NbRhZn2 (space group Pmmn); r²SCAN; unscreened plasma energy of free electrons 3.07 eV; least unscreened plasma energy over polarisations 2.56 eV; lowest plasmon 14.38 eV; plasmonic quality −ε1/ε2 at 633 nm 0.04; sunlight absorbed by an opaque piece 42 %; daylight through a 10 nm film 22 %
W₂MoAl₄Ge₂ (space group No. 5); r²SCAN; unscreened plasma energy of free electrons 2.70 eV; least unscreened plasma energy over polarisations 2.15 eV; lowest plasmon 20.07 eV; sunlight absorbed by an opaque piece 54 %; daylight through a 10 nm film 28 %; width of hyperbolic range 0.00 eV
BaPdSb3 (space group Cmcm); r2SCAN+rVV10; unscreened plasma energy of free electrons 4.45 eV; least unscreened plasma energy over polarisations 1.78 eV; lowest plasmon 12.71 eV; plasmonic quality −ε1/ε2 at 633 nm 0.05; sunlight absorbed by an opaque piece 41 %; daylight through a 10 nm film 31 %
CaY₂Ag₂ (space group No. 127); r²SCAN; unscreened plasma energy of free electrons 2.59 eV; lowest plasmon 10.91 eV; plasmonic quality −ε1/ε2 at 633 nm 0.93; sunlight absorbed by an opaque piece 36 %; daylight through a 10 nm film 47 %; width of hyperbolic range 0.00 eV
LiAu2 (space group Cmcm); r²SCAN; unscreened plasma energy of free electrons 6.32 eV; least unscreened plasma energy over polarisations 5.17 eV; plasmonic quality −ε1/ε2 at 633 nm 0.87; sunlight absorbed by an opaque piece 30 %; daylight through a 10 nm film 34 %; width of hyperbolic range 0.00 eV
PrCo₄B (space group No. 191); r²SCAN; unscreened plasma energy of free electrons 3.10 eV; least unscreened plasma energy over polarisations 2.69 eV; lowest plasmon 14.73 eV; plasmonic quality −ε1/ε2 at 633 nm 0.10; sunlight absorbed by an opaque piece 39 %; daylight through a 10 nm film 21 %
Ca₄AuBi (space group No. 11); r²SCAN; unscreened plasma energy of free electrons 1.79 eV; least unscreened plasma energy over polarisations 1.41 eV; lowest plasmon 10.67 eV; plasmonic quality −ε1/ε2 at 633 nm 0.06; sunlight absorbed by an opaque piece 50 %; daylight through a 10 nm film 41 %
Hf₄AuPN₂ (space group No. 187); r²SCAN; unscreened plasma energy of free electrons 3.42 eV; least unscreened plasma energy over polarisations 2.08 eV; lowest plasmon 15.69 eV; plasmonic quality −ε1/ε2 at 633 nm 0.17; sunlight absorbed by an opaque piece 43 %; daylight through a 10 nm film 27 %
Sr₂Pd₆Ge (space group No. 225); r²SCAN; unscreened plasma energy of free electrons 2.19 eV; lowest plasmon 11.07 eV; sunlight absorbed by an opaque piece 46 %; daylight through a 10 nm film 33 %; mean interband ε2 from 800 to 2500 nm 36
CaHf₂Pd₃ (space group No. 123); r²SCAN; unscreened plasma energy of free electrons 4.77 eV; least unscreened plasma energy over polarisations 3.17 eV; lowest plasmon 11.51 eV; plasmonic quality −ε1/ε2 at 633 nm 0.29; sunlight absorbed by an opaque piece 42 %; daylight through a 10 nm film 44 %
CaMg₁₁Al (space group No. 12); r²SCAN; unscreened plasma energy of free electrons 4.70 eV; least unscreened plasma energy over polarisations 4.45 eV; lowest plasmon 10.93 eV; plasmonic quality −ε1/ε2 at 633 nm 1.8; sunlight absorbed by an opaque piece 17 %; daylight through a 10 nm film 22 %
TaPd₁₂Ga₃ (space group No. 123); r²SCAN; unscreened plasma energy of free electrons 3.24 eV; least unscreened plasma energy over polarisations 2.36 eV; plasmonic quality −ε1/ε2 at 633 nm 0.02; sunlight absorbed by an opaque piece 39 %; daylight through a 10 nm film 13 %; width of hyperbolic range 0.00 eV
HgOsO₄ (space group No. 15); r2SCAN+rVV10; unscreened plasma energy of free electrons 1.19 eV; least unscreened plasma energy over polarisations 0.60 eV; lowest plasmon 2.48 eV; width of clear window above plasmon 0.37 eV; sunlight absorbed by an opaque piece 69 %
Ti₂MnCoPt₂Ga₂ (space group No. 115); r²SCAN; unscreened plasma energy of free electrons 2.78 eV; lowest plasmon 15.19 eV; sunlight absorbed by an opaque piece 50 %; daylight through a 10 nm film 21 %; width of hyperbolic range 0.00 eV; mean interband ε2 from 800 to 2500 nm 20
Rh2Ir3Cu (space group C2/c); r²SCAN; unscreened plasma energy of free electrons 4.09 eV; least unscreened plasma energy over polarisations 3.37 eV; plasmonic quality −ε1/ε2 at 633 nm 0.89; sunlight absorbed by an opaque piece 21 %; daylight through a 10 nm film 11 %; width of hyperbolic range 0.00 eV
Zr6SiTe2 (space group P-62m); r²SCAN; unscreened plasma energy of free electrons 2.09 eV; lowest plasmon 17.63 eV; plasmonic quality −ε1/ε2 at 633 nm 0.16; sunlight absorbed by an opaque piece 43 %; daylight through a 10 nm film 23 %; width of hyperbolic range 0.00 eV